Computed values

Formula, Symmetry, Method, Remark, ω_max(Γ) [cm^-1]
Mg2HfZrAu4, P4/mmm, PET-MAD-S 1.6 (machine-learned potential), without LO-TO splitting, 241
Cs2U(PO4)2, P-3m1, r²SCAN+U, has imaginary modes; without LO-TO splitting, 1166
CaCu5-type YCu5, P6/mmm, r²SCAN, without LO-TO splitting, 270
MgMnO₃, "Pnma, no. 62", r²SCAN+U, without LO-TO splitting, 752